SevenNet-l3i5 (machine-learned potential) gives Ba$_5$SrZrO$_8$ (#71) a unit-cell volume (Z = 2) of 630.8 Å³ and a volume per atom of 21.03 Å³.